{"formula": "ZnGaSnSb3", "sg": "Cm", "xc": "r2SCAN+rVV10", "conventional cell volume [Å³]": 362.0, "number of formula units Z": 2}
{"formula": "rhombohedral ScAlO3", "sg": "No. 161", "xc": "PBE", "cell volume (hexagonal axes, Z = 6) [Å³]": 300.9}
{"formula": "cubic NbSBr", "sg": "No. 216", "xc": "r2SCAN+rVV10", "cell volume (Z = 16) [Å³]": 1078}
{"formula": "orthorhombic LiBiS2", "sg": "No. 62", "xc": "r2SCAN+rVV10", "unit cell volume (Z = 4) [Å³]": 346.6}